Simulation summary

compound	space group	functional	spin polarization at the Fermi level [%]
Y8MgC4	C2/m	DFT-r2SCAN	5
Rb3Cu2NiCl9	P-3m1	r2SCAN+U	-100
Ra2YbMoO6	R-3m	r2SCAN+U	-100
Mn2SnS4	Imma	DFT-r2SCAN	92